First-principles data

| formula | symmetry | functional | conventional cell volume (6 atoms) [Å³] |
|---|---|---|---|
| tetragonal ZnRhV | P4/nmm, no. 129 | r²SCAN | 80.32 |